First-principles data

Q: What does PBE+D3(BJ) give for HfTiS4 [C2/c, monoclinic]?
A: The cell volume V is 475.8 Å³, the number of formula units Z is 4 and the volume per atom is 19.83 Å³.

Task: estimate the r²SCAN+rVV10 result for Li3Nd3Sb4 [I-43d, cubic].
Answer: conventional cell volume 961.6 Å³ and number of atoms in the cell 40